DFT results

Task: estimate the r2SCAN+rVV10 result for La2PtSe (space group R-3m).
Answer: reflectance (450 nm) 25 %, reflectance (550 nm) 17 %, reflectance (633 nm) 22 % and reflectance (650 nm) 27 %

Task: estimate the r²SCAN result for monoclinic Mg2Ir2Si3 (magnesium iridium silicide) (space group C2/m, No. 12).
Answer: reflectance (450 nm) 39 %, reflectance (550 nm) 40 %, reflectance (633 nm) 46 % and reflectance (650 nm) 47 %